DFT results

r²SCAN predicts that SnZr2 (I4/mmm, no. 139) (remark: the magnetic order is undecided) has a magnetic moment of 0.00 μB/formula unit.
HSE06 predicts that CuPbTlAs2S5 (P-1, no. 2) has a magnetic moment of 0.00 μB/formula unit.
r2SCAN+U predicts that MnAlO5B (P21/c, no. 14) has a magnetic moment of 3.00 μB/formula unit.
r²SCAN gives RhGaO3 (R-3, no. 148) a magnetic moment of 0.00 μB/formula unit.
r²SCAN predicts that Al4MgSiP6 (I212121, no. 24) has a magnetic moment of 0.00 μB/formula unit.
r2SCAN+rVV10 predicts that CrMg5As4 (P3m1, no. 156) has a magnetic moment of 0.15 μB/formula unit.
PBEsol predicts that Bi3Co2MnS6 (C2/m, no. 12) (remark: another spin order may be lower) has a magnetic moment of 2.18 μB/formula unit.
r²SCAN predicts that LaZn3Ga (I4mm) has a magnetic moment of 0.00 μB/formula unit.
r2SCAN+rVV10 gives Ni3Fe3Sb4 (P2/m, no. 10) (remark: the magnetic order is undecided) a magnetic moment of 7.86 μB/formula unit.
r²SCAN gives Ni3Pd4 (I4/mmm) a magnetic moment of 4.07 μB/formula unit.
PBEsol gives Ni3Co3Cu2 (R-3m, no. 166) (remark: another spin order may be lower) a magnetic moment of 6.75 μB/formula unit.
DD-PBE0 predicts that NiSr2F6 (P-3m1, no. 164) (remark: another spin order may be lower) has a magnetic moment of 2.00 μB/formula unit.
LDA predicts that MnFe2CoNi8 (Pmmm) (remark: another spin order may be lower) has a magnetic moment of 14.21 μB/formula unit.
r²SCAN gives Ru2SrO6 (P-31m, no. 162) a magnetic moment of 0.00 μB/formula unit.
PBEsol gives Ga5CoTb (P4/mmm, no. 123) (remark: 4f moments left out) a magnetic moment of 0.00 μB/formula unit.
r²SCAN gives RhBO3 (Cmcm, no. 63) a magnetic moment of 0.00 μB/formula unit.
B3LYP predicts that beta-MnS (remark: in its own antiferromagnetic order) has a magnetic moment of 0.00 μB/formula unit.
r2SCANh gives MoLaO4 (C2/c, no. 15) a magnetic moment of 0.00 μB/formula unit.
PBE+U gives NiCrSiO5 (C2/c, no. 15) (remark: other calculations of this phase find no net moment) a magnetic moment of 4.0 μB/formula unit.
r2SCAN+U predicts that RuFe4LiO8 (C2/m, no. 12) has a magnetic moment of 1.00 μB/formula unit.
r²SCAN gives Co4TiZr (F-43m, no. 216) a magnetic moment of 4.10 μB/formula unit.
r2SCAN+rVV10 gives ZrGe16Si15S48 (P1, no. 1) a magnetic moment of 0.00 μB/formula unit.
PBEsol gives SbVSe2Te2 (P2/m, no. 10) a magnetic moment of 0.00 μB/formula unit.
r²SCAN predicts that Mo2WN6 (I41/amd, no. 141) has a magnetic moment of 0.00 μB/formula unit.